{"formula": "La2Si2O7 glass", "case": "Yb_La, site-mean value, Fermi energy at the valence band edge, chemical potentials from face-centered cubic ytterbium and double hexagonal close-packed lanthanum", "xc": "DFT (r2SCAN)", "remark": "the same calculation in HSE06 failed its lab check; a learned potential made the glass", "ΔHf of the defect, charge state +1 [eV]": 1.03, "ΔHf of the defect, charge state 0 [eV]": 1.14, "ΔHf of the defect, charge state -1 [eV]": 4.19}
{"formula": "Ta2O5 glass", "case": "Si_O, mean across sites, Fermi energy at the valence band edge, μ_Si from the element and the other chemical potential from the O2 molecule", "xc": "DFT (r2SCAN)", "remark": "the same calculation in HSE06 failed its lab check; a learned potential made the glass", "ΔHf of the defect, charge state +2 [eV]": 0.77, "ΔHf of the defect, charge state +1 [eV]": 4.13, "ΔHf of the defect, charge state 0 [eV]": 7.09, "ΔHf of the defect, charge state -1 [eV]": 10.65, "ΔHf of the defect, charge state -2 [eV]": 14.14}
{"formula": "LaAlO3 glass", "case": "Zn_Al, site-averaged, EF at VBM, referenced to hcp Zn and fcc Al", "xc": "DFT (r2SCAN)", "remark": "the same calculation in HSE06 failed its lab check; a learned potential made the glass", "ΔHf of the defect, charge state 0 [eV]": 6.00, "ΔHf of the defect, charge state -1 [eV]": 6.35}
{"formula": "Si4N2O5 glass", "case": "F_O, site-averaged, EF at the VBM, chemical potentials referenced to molecular F2 and O2", "xc": "hybrid DFT (HSE06)", "remark": "this method failed its lab check in oxides; a learned potential made the glass; HSE06 spreads holes too much in silica", "ΔHf of the defect, charge state +1 [eV]": -1.03}
{"formula": "HfSiO4 glass", "case": "Te_Hf, mean over sites, Fermi level at the valence band's top, against trigonal Te and hcp Hf", "xc": "DFT (r2SCAN)", "remark": "the same calculation in HSE06 failed its lab check; a learned potential made the glass", "ΔHf of the defect, charge state +2 [eV]": 7.34, "ΔHf of the defect, charge state +1 [eV]": 7.81, "ΔHf of the defect, charge state 0 [eV]": 7.98, "ΔHf of the defect, charge state -1 [eV]": 11.33}
{"formula": "NaH", "case": "Schottky pair, rock-salt", "xc": "RPA+ on r2SCAN's orbitals", "formation energy at infinite separation (fully ionized defects) [eV]": 1.98}
{"formula": "amorphous InGaZnO4", "case": "Co on Ga's site, mean over sites, Fermi level at the valence band's top, against fcc Co and α-Ga", "xc": "DFT (r2SCAN)", "remark": "the same calculation in HSE06 failed its lab check; a learned potential made the glass", "ΔHf of the defect, charge state +1 [eV]": 1.93, "ΔHf of the defect, charge state 0 [eV]": 2.39, "ΔHf of the defect, charge state -1 [eV]": 4.15}
{"formula": "GeO2 glass", "case": "La_Ge, average over sites, Fermi level at the valence band maximum, elemental references dhcp lanthanum and germanium", "xc": "DFT (r2SCAN)", "remark": "the same calculation in HSE06 failed its lab check; a learned potential made the glass", "ΔHf of the defect, charge state 0 [eV]": -2.71, "ΔHf of the defect, charge state -1 [eV]": -1.17}
{"formula": "Al2MgO4 glass", "case": "N_i, mean across sites, Fermi energy at the valence band edge, with molecular N2 as the reference state", "xc": "DFT (r2SCAN)", "remark": "the same calculation in HSE06 failed its lab check; a learned potential made the glass", "ΔHf of the defect, charge state +1 [eV]": 2.60, "ΔHf of the defect, charge state 0 [eV]": 3.96, "ΔHf of the defect, charge state -1 [eV]": 5.56, "ΔHf of the defect, charge state -2 [eV]": 7.90, "ΔHf of the defect, charge state -3 [eV]": 10.25}
{"formula": "LiBr", "case": "Schottky pair, rock-salt", "xc": "DFT (r2SCAN)", "formation energy at infinite separation (fully ionized defects) [eV]": 1.24}
{"formula": "amorphous SiO2", "case": "interstitial Ca, mean over sites, Fermi level at the valence band's top, against fcc Ca", "xc": "DFT (r2SCAN)", "remark": "the same calculation in HSE06 failed its lab check; a learned potential made the glass", "ΔHf of the defect, charge state +2 [eV]": -8.24, "ΔHf of the defect, charge state +1 [eV]": -3.82}
{"formula": "amorphous WO3", "case": "N on O's site, mean over sites, Fermi level at the valence band's top, against N2 molecules and O2 molecules", "xc": "hybrid DFT (HSE06)", "remark": "this method failed its lab check; a learned potential made the glass", "ΔHf of the defect, charge state +1 [eV]": 1.92, "ΔHf of the defect, charge state 0 [eV]": 4.87, "ΔHf of the defect, charge state -1 [eV]": 6.78}
{"formula": "Na2Si2O5 glass", "case": "Sb_Si, site-mean value, εF = 0 at VBM, reference phases: antimony (rhombohedral) and elemental silicon", "xc": "DFT (r2SCAN)", "remark": "the same calculation in HSE06 failed its lab check; a learned potential made the glass", "ΔHf of the defect, charge state +1 [eV]": 4.71, "ΔHf of the defect, charge state 0 [eV]": 6.27, "ΔHf of the defect, charge state -1 [eV]": 7.71}